| Formula | Space group | Case | Functional | Result |
|---|---|---|---|---|
| Sc2S2Te | Immm | - | r2SCAN meta-GGA | lattice parameter a 3.914 Å; cell parameter along the b axis 5.092 Å; unit-cell parameter c 12.63 Å; density ρ 3.715 g/cm³; average nearest-neighbour interatomic distance 2.637 Å; minimum distance from S to its nearest neighbors 2.569 Å |
| MnCo2Sn | Fm-3m | As on the Mn site, on 1 of 8 sublattice sites | r2SCAN meta-GGA | lattice parameter a 5.970 Å; average bond length at the dopant site (8 nearest neighbors) 2.508 Å; lattice volume change on a per-atom basis 0.982 % |
| Pb2SnZnTe4 | P4/mmm | at 6 GPa | r2SCAN meta-GGA | lattice parameter a 4.328 Å; unit-cell parameter c 12.17 Å; density ρ 8.077 g/cm³; average nearest-neighbour interatomic distance 2.961 Å; minimum distance from Pb to its nearest neighbors 2.989 Å; distance from Pb to its farthest first-shell neighbor 3.095 Å |
| LaCoC2 | Cc | Mn on the Co site, on 1 of 8 sublattice sites | r2SCAN meta-GGA | lattice parameter a 5.476 Å; cell parameter along the b axis 5.480 Å; unit-cell parameter c 7.439 Å; average bond length at the dopant site (4 nearest neighbors) 2.043 Å; lattice volume change on a per-atom basis 0.959 % |